[DFT (r2SCAN)] iron monoaluminide (P4/mmm), (101) surface plane: workfunction = 4.67 eV